Pnnm Bi2O2S(110) on F-43m GaAs(100) | r²SCAN+rVV10 | work of separation (WoS) 0.622 J/m2 | shortest interatomic distance across the interface 1.87 Å